First-principles data

r2SCAN gives tetragonal Fe₅Hf₂SiB₂ [P4/mbm] a plasma frequency of 1.99 eV, a rms Fermi velocity of 2.04 ×10⁵ m/s, a resistivity times mean free path of 28.3 ×10⁻¹⁶ Ω m², a lowest plasma frequency of 1.59 eV, a highest plasma frequency of 2.62 eV and a resistivity times mean free path along best axis of 18.5 ×10⁻¹⁶ Ω m².
r2SCAN predicts that hexagonal ZnZr₃Hf₃Sb₂ [P-62m] has a plasma frequency of 2.64 eV, a rms Fermi velocity of 3.70 ×10⁵ m/s, a resistivity times mean free path of 26.4 ×10⁻¹⁶ Ω m², a lowest plasma frequency of 1.53 eV, a highest plasma frequency of 4.03 eV and a resistivity times mean free path along best axis of 11.4 ×10⁻¹⁶ Ω m².
r2SCAN gives monoclinic Ga₉Cu₁₁ [P2/m] a plasma frequency of 6.37 eV, a rms Fermi velocity of 10.0 ×10⁵ m/s, a resistivity times mean free path of 12.7 ×10⁻¹⁶ Ω m², a lowest plasma frequency of 4.95 eV, a highest plasma frequency of 7.52 eV and a resistivity times mean free path along best axis of 9.54 ×10⁻¹⁶ Ω m².
r2SCAN gives trigonal Pt₃ZrMg₂ [P-3m1] a plasma frequency of 5.35 eV, a rms Fermi velocity of 6.27 ×10⁵ m/s, a resistivity times mean free path of 11.3 ×10⁻¹⁶ Ω m², a lowest plasma frequency of 5.30 eV, a highest plasma frequency of 5.38 eV and a resistivity times mean free path along best axis of 11.2 ×10⁻¹⁶ Ω m².
r2SCAN predicts that tetragonal SnZrRu₂ [P4/mmm] has a plasma frequency of 1.22 eV, a rms Fermi velocity of 2.95 ×10⁵ m/s, a resistivity times mean free path of 127 ×10⁻¹⁶ Ω m², a lowest plasma frequency of 1.04 eV, a highest plasma frequency of 1.52 eV and a resistivity times mean free path along best axis of 64.1 ×10⁻¹⁶ Ω m².
r2SCAN gives monoclinic Ga₂ZnAu [P2₁/m] a plasma frequency of 6.20 eV, a rms Fermi velocity of 10.2 ×10⁵ m/s, a resistivity times mean free path of 13.7 ×10⁻¹⁶ Ω m², a lowest plasma frequency of 5.67 eV, a highest plasma frequency of 6.65 eV and a resistivity times mean free path along best axis of 12.1 ×10⁻¹⁶ Ω m².
r2SCAN+rVV10 gives W3MoTe2Se2S4 [P3m1] a plasma frequency of 0.54 eV, a rms Fermi velocity of 1.89 ×10⁵ m/s, a resistivity times mean free path of 358 ×10⁻¹⁶ Ω m², a lowest plasma frequency of 0.00 eV, a highest plasma frequency of 0.66 eV and a resistivity times mean free path along best axis of 239 ×10⁻¹⁶ Ω m².
r2SCAN+rVV10 predicts that monoclinic YBa₅S₆ [C2/m] has a plasma frequency of 2.34 eV, a rms Fermi velocity of 5.36 ×10⁵ m/s, a resistivity times mean free path of 49.7 ×10⁻¹⁶ Ω m², a lowest plasma frequency of 2.10 eV, a highest plasma frequency of 2.72 eV and a resistivity times mean free path along best axis of 38.3 ×10⁻¹⁶ Ω m².
r2SCAN predicts that tetragonal PtPdSr₄ [I4₁/amd] has a plasma frequency of 1.71 eV, a rms Fermi velocity of 5.08 ×10⁵ m/s, a resistivity times mean free path of 89.5 ×10⁻¹⁶ Ω m², a lowest plasma frequency of 1.69 eV, a highest plasma frequency of 1.71 eV and a resistivity times mean free path along best axis of 89.1 ×10⁻¹⁶ Ω m².
r2SCAN predicts that trigonal Au₂Mn₄CN [P-3m1] has a plasma frequency of 3.05 eV, a rms Fermi velocity of 3.70 ×10⁵ m/s, a resistivity times mean free path of 22.1 ×10⁻¹⁶ Ω m², a lowest plasma frequency of 2.22 eV, a highest plasma frequency of 3.39 eV and a resistivity times mean free path along best axis of 18.1 ×10⁻¹⁶ Ω m².
r2SCAN predicts that Ca3Cu2Sn4 [C2/m] has a plasma frequency of 3.71 eV, a rms Fermi velocity of 6.08 ×10⁵ m/s, a resistivity times mean free path of 22.6 ×10⁻¹⁶ Ω m², a lowest plasma frequency of 2.34 eV, a highest plasma frequency of 4.31 eV and a resistivity times mean free path along best axis of 16.8 ×10⁻¹⁶ Ω m².
r2SCAN gives tetragonal GaCuFe₂ [P4/mmm] a plasma frequency of 6.03 eV, a rms Fermi velocity of 6.26 ×10⁵ m/s, a resistivity times mean free path of 10.1 ×10⁻¹⁶ Ω m², a lowest plasma frequency of 5.81 eV, a highest plasma frequency of 6.45 eV and a resistivity times mean free path along best axis of 9.93 ×10⁻¹⁶ Ω m².
r2SCAN predicts that hexagonal ZnIrNb [P-62m] has a plasma frequency of 3.68 eV, a rms Fermi velocity of 3.21 ×10⁵ m/s, a resistivity times mean free path of 13.0 ×10⁻¹⁶ Ω m², a lowest plasma frequency of 3.18 eV, a highest plasma frequency of 4.51 eV and a resistivity times mean free path along best axis of 8.41 ×10⁻¹⁶ Ω m².
r2SCAN predicts that rhombohedral Rh₃Ca₂Li [R-3m] has a plasma frequency of 4.48 eV, a rms Fermi velocity of 4.86 ×10⁵ m/s, a resistivity times mean free path of 14.5 ×10⁻¹⁶ Ω m², a lowest plasma frequency of 1.71 eV, a highest plasma frequency of 5.35 eV and a resistivity times mean free path along best axis of 10.2 ×10⁻¹⁶ Ω m².
r2SCAN gives orthorhombic Sn₅Sr [Immm] a plasma frequency of 5.98 eV, a rms Fermi velocity of 9.94 ×10⁵ m/s, a resistivity times mean free path of 15.1 ×10⁻¹⁶ Ω m², a lowest plasma frequency of 3.81 eV, a highest plasma frequency of 6.94 eV and a resistivity times mean free path along best axis of 11.6 ×10⁻¹⁶ Ω m².
r2SCAN gives monoclinic Ca₄Ge₅Si₂ [P2/m] a plasma frequency of 3.41 eV, a rms Fermi velocity of 5.10 ×10⁵ m/s, a resistivity times mean free path of 23.2 ×10⁻¹⁶ Ω m², a lowest plasma frequency of 3.03 eV, a highest plasma frequency of 3.94 eV and a resistivity times mean free path along best axis of 18.9 ×10⁻¹⁶ Ω m².